crystal & symmetry & system & functional & remark & result \\
\hline
Tl3AgAl2F10 & Pmm2 & - & vdW-DF3-opt1 & doubtful & hole effective mass (harmonic mean over directions) 4.929 m_0 \\
CdGaSbSe & R3m & - & TASK & - & hole effective mass (harmonic mean over directions) 0.135 m_0 \\
CaCdC$_2$N$_4$ & No. 166 & 1 + 1 superlattice & DFT (PBEsol) & - & hole effective mass (harmonic mean over directions) 0.859 m_0; Voigt–Reuss–Hill shear modulus 21.41 GPa; Young's modulus (Voigt–Reuss–Hill average) 59.27 GPa; c$_{11}$ 109.1 GPa; c$_{12}$ 49.95 GPa; c$_{13}$ 68.25 GPa \\
C$_{12}$H$_{10}$As$_2$Te$_2$ & No. 1 & - & r2SCAN+D3(BJ) & - & hole effective mass (harmonic mean over directions) 0.854 m_0 \\
GeSi$_4$C$_5$ & No. 156 & - & HLE17 & - & hole effective mass (harmonic mean over directions) 0.564 m_0 \\
TlPbI$_3$ & No. 63 & - & LAK & doubtful & hole effective mass (harmonic mean over directions) 0.814 m_0 \\
C6H4F8N2O6 & P-1 & - & r2SCAN+D3(BJ) & doubtful & hole effective mass (harmonic mean over directions) 5.860 m_0 \\
HfGe$_2$Si$_3$N$_8$ & No. 166 & - & r2SCAN meta-GGA & - & hole effective mass (harmonic mean over directions) 0.504 m_0 \\
SiO$_2$ & No. 19 & +1% biaxial strain in the (001) plane & HLE17 & - & hole effective mass (harmonic mean over directions) 2.012 m_0 \\
MgTlAsCl$_6$ & No. 149 & - & rVV10+SOC & - & hole effective mass (harmonic mean over directions) 1.697 m_0; Voigt–Reuss–Hill shear modulus 7.97 GPa; Young's modulus (Voigt–Reuss–Hill average) 21.35 GPa; c$_{11}$ 44.52 GPa; c$_{12}$ 25.08 GPa \\
MgAgAuGeS4 & I-4 & - & SG4 & - & hole effective mass (harmonic mean over directions) 0.503 m_0 \\
C16H8F4I2N2O2 & P-1 & - & r2SCAN+D4 & - & hole effective mass (harmonic mean over directions) 1.648 m_0 \\
Tl3TeBr & C2/m & - & rVV10 & - & hole effective mass (harmonic mean over directions) 0.478 m_0; Voigt–Reuss–Hill shear modulus 4.51 GPa; Young's modulus (Voigt–Reuss–Hill average) 12.64 GPa; Poisson's ratio (Voigt–Reuss–Hill average) 0.403; v$_L$ (polycrystal) 1.936 km/s \\
stannite-type CuMn$_2$InSe$_4$ & - & -1% uniaxial strain along [110] & DFT (PBEsol) & doubtful & hole effective mass (harmonic mean over directions) 2.530 m_0 \\
BeCd$_2$Hg$_2$Te$_5$ & No. 1 & - & mBEEF & - & hole effective mass (harmonic mean over directions) 0.164 m_0; E$_{mix}$ (ref. BeCd$_4$Te$_5$ and BeHg$_4$Te$_5$, both I$\bar{4}$) 2.205 meV/atom \\
SrMgCr$_2$O$_8$ & No. 119 & - & DFT (PBEsol) & doubtful & hole effective mass (harmonic mean over directions) 4.783 m_0 \\
NaLiSc$_2$S$_4$ & No. 156 & 3 + 3 superlattice & AM05 & - & hole effective mass (harmonic mean over directions) 0.515 m_0 \\
ScGaCu$_2$O$_4$ & No. 164 & 1 + 1 superlattice & MS0 & doubtful & hole effective mass (harmonic mean over directions) 3.171 m_0 \\
Sr$_2$NiH$_4$ & No. 139 & - & r2SCAN meta-GGA & doubtful & hole effective mass (harmonic mean over directions) 0.438 m_0 \\
MgIn$_2$SeS$_3$ & No. 1 & - & HLE17 & doubtful & hole effective mass (harmonic mean over directions) 0.784 m_0 \\
RbSnP & No. 160 & - & WC & - & hole effective mass (harmonic mean over directions) 0.256 m_0 \\
FeSbTe & No. 14 & - & WC & - & hole effective mass (harmonic mean over directions) 1.001 m_0 \\
RbKSeS & No. 156 & - & DFT (PBEsol) & doubtful: two programs disagree under PBEsol & hole effective mass (harmonic mean over directions) 1.791 m_0 \\
C6H6N2O4S & Cc & at 4.5 GPa & r2SCAN+D3(BJ) & doubtful & hole effective mass (harmonic mean over directions) 2.120 m_0 \\